DFT results

crystal & space group & method & highest phonon energy ħω_max [meV] \\
\hline
Ca$_2$IrPdZn intermetallic & Imm2 & PBEsol with spin–orbit coupling & 30 \\
CrB-type YGe & - & DFT-r2SCAN & 27 \\
vanadium tin antimonide (V$_6$SnSb) & Pm$\bar{3}$ & DFT-r2SCAN & 34 \\